Simulation summary

Hf3RuIr2 (space group Cmmm), 193Ir Mössbauer spectrum by r²SCAN → mean IS (vs. metallic Ir) 1.38 mm/s
Mo2Ir3Zn (space group P4/mmm), 193Ir Mössbauer spectrum by r²SCAN → mean IS (vs. metallic Ir) 0.65 mm/s
Mg2Ir5SiB2 (space group P4/mbm), 193Ir Mössbauer spectrum by r²SCAN → mean IS (vs. metallic Ir) -0.45 mm/s
La2Ir3AuGa4 (space group P-4m2), 193Ir Mössbauer spectrum by r²SCAN → mean IS (vs. metallic Ir) 0.64 mm/s
Ni2Rh2Ir5 (space group C2/m), 193Ir Mössbauer spectrum by r²SCAN → mean IS (vs. metallic Ir) 0.47 mm/s
V5Ir4Pd (space group P4/mmm), 193Ir Mössbauer spectrum by r²SCAN → mean IS (vs. metallic Ir) 1.37 mm/s